DFT results

r2SCAN+rVV10 gives Tl$_3$InS$_4$ (P-3m1) a density of 7.34 g cm⁻³ and an energy of cohesion of 3.27 eV/atom.
MACE-MPA-0 (machine-learned potential) predicts that the (100) LaScSi surface (I4/mmm) (film 6.5 angstroms in thickness) has a surface energy per unit area of 1.01 J/m^2.
r2SCAN predicts that Y$_2$CoGa$_8$ (P4/mmm) has a formation energy of -0.48 eV/atom.
PBE predicts that the (100) C49-TiSi$_2$ surface (film 3.5 angstroms in thickness) has an avg. NN distance r$_{NN}$ of 2.438 Å, a slab thickness between the outermost nuclei of 2.874 Å and a closest atom–atom distance of 2.378 Å.
r2SCAN+rVV10 predicts that CsTaSe5 (C2) has a mean atomic volume of 32.0 A^3/atom.
r2SCAN, from the optical spectrum gives Li2CuSn (F-43m) a plasma frequency of the Drude term of 6.82 eV.
PBE predicts that the (001) CoB surface (Pnma) (film 3.9 angstroms in thickness) has an E$_{vac}$ − E$_F$ of 5.22 eV.
HSE06@PBE predicts that orthorhombic BaCl$_2$ (ε$_{biax}$ = +0.75% in the (100) plane) has a calculated smallest valence-to-conduction band gap at the same k-point of 6.372 eV.
PBE+D3(BJ) gives an ultrathin sheet of HfSSe (P6$_3$mc) (2L) a cleavage energy E$_{cl}$ of 0.41 J/m^2.
r2SCAN predicts that RaPd(CN$_2$)$_2$ (P4/m) has a density of 5.23 g cm⁻³, a decomposition energy (negative if stable) of 171 meV per atom and an energy of cohesion of 5.26 eV/atom.
BLYP gives Ru2ZnGe (P4/mmm) a density of states N(E) averaged over approximately E$_F$ ± 0.4 eV of 1.014 states/eV per atom.
r2SCAN predicts that Ag$_2$Fe$_4$Se$_2$S$_5$ (C2) has an energetic preference for ferromagnetism over the lowest-lying alternative ordering of -485 meV per magnetic atom.